Computed values

According to harmonic phonons in HSE06 (as a correction to r2SCAN's), tetragonal Zr2Ba3O7 (I4/mmm) has a vibrational entropy at 298 K by HSE06 of 324 J/(mol K), a harmonic heat capacity at 298 K by HSE06 of 253 J/(mol K), a ratio of the lowest phonon gap's upper edge to its lower (1 if there is no gap) by HSE06 of 1.09, a highest phonon at Γ without the LO shift by HSE06 of 667 cm⁻¹, a most imaginary phonon (negative, or 0 if there is none) by HSE06 of 0 cm⁻¹ and a lowest optical phonon at Γ (negative if imaginary) by HSE06 of 66 cm⁻¹.
At the r2SCAN, harmonic, at constant volume level, Ti33Ge2Si13 (I422) shows a harmonic heat capacity at 298 K by r2SCAN of 1046 J/(mol K).